Within r²SCAN, orthorhombic Ca2PN3 (space group Cmc2_1) is found to have a volume of the unit cell (24 atoms) of 330.0 Å³.
LaAlPAs (space group P3m1) was studied in PBEsol, where its volume of the unit cell equals 111.7 Å³, its number of formula units Z equals 1 and its volume per atom equals 27.93 Å³.
hexagonal ordered AlSe0.5S0.5 (space group P-6m2) was studied in PBE+D3(BJ), where its volume of the unit cell equals 183.1 Å³ and its number of atoms in the cell equals 8.
Within PBE, Heusler LiPd2Ge (space group Fm-3m) is found to have a volume of the unit cell (Z = 4) of 225.0 Å³.